Computed values

Formula, Symmetry, Theory, Remark, Result
MgCd2Se3, Cmc21, r2SCAN+rVV10, -, net moment 0.00 μB/formula unit
delta-LiAlO2, -, PBE, -, magnetic moment per formula unit 0.00 μB
Lu3Hf2N4 (lutetium hafnium nitride), #166, r²SCAN, -, M_tot per f.u. 0.00 μ_B
LiNd2Si2 (lithium neodymium silicide), #127, r²SCAN, 4f moments left out, total spin moment per formula unit 0.86 μB